compound, symmetry, functional, heat capacity at constant pressure at 300 K by a learned potential [J/(mol K)], experimental value
PbLa₄I₅, #12, "PET-MAD, quasi-harmonic to first order, at constant pressure, on a structure that the potential relaxed and DFT didn't", 247, -
Na₃TbCd₂Pb₂, #42, "a learned potential, quasi-harmonic to first order, at constant pressure, on a structure that the potential relaxed and DFT didn't", 202.4, -
La₂Al₃Ge₄, #64, "a learned potential, quasi-harmonic to first order, at constant pressure, on a structure that the potential relaxed and DFT didn't", 218.7, -
BaTb₂MgO₅, #71, "a learned potential, quasi-harmonic to first order, at constant pressure, on a structure that the potential relaxed and DFT didn't", 190.8, -
MoAl₃B₈, #69, "a learned potential, quasi-harmonic to first order, at constant pressure, on a structure that the potential relaxed and DFT didn't", 192, -
Hf3Si2, P4/mbm, "PET-OMAD, quasi-harmonic to first order, at constant pressure (on a structure that the potential relaxed and DFT didn't)", 116.0, -
Nb₄SnB₂S, #187, "PET-OMAD, quasi-harmonic to first order, at constant pressure (on a structure that the potential relaxed and DFT didn't)", 166.4, -
BiPd₂O₄, #88, "a learned potential, quasi-harmonic to first order, at constant pressure, on a structure that the potential relaxed and DFT didn't", 140.7, -
Zr₅Ir₃S, #193, "a learned potential, quasi-harmonic to first order, at constant pressure, on a structure that the potential relaxed and DFT didn't", 215.1, -
BaPt₄Sn₁₂, #204, "a learned potential, quasi-harmonic to first order, at constant pressure, on a structure that the potential relaxed and DFT didn't", 418, -
Tl₂Ba₂O₃, #199, "a learned potential, quasi-harmonic to first order, at constant pressure, on a structure that the potential relaxed and DFT didn't", 166.6, -
BaAu₄Sn₁₂, #204, "a learned potential, quasi-harmonic to first order, at constant pressure, on a structure that the potential relaxed and DFT didn't", 420, -
MgCoNi₂B₂, #180, "a learned potential, quasi-harmonic to first order, at constant pressure, on a structure that the potential relaxed and DFT didn't", 121.8, -
1T-Li₂NiO₂, -, "a learned potential, quasi-harmonic to first order, at constant pressure, on a structure that the potential relaxed and DFT didn't", 92.0, -
rock salt MnO, #225, "a learned potential, quasi-harmonic to first order, at constant pressure, on a structure that the potential relaxed and DFT didn't", 43.2, "heat capacity = 44.1 J/(mol K) (rock-salt, 298 K)"
Fe3Co2B4, Immm, "a learned potential, quasi-harmonic to first order, at constant pressure, on a structure that the potential relaxed and DFT didn't", 169.2, -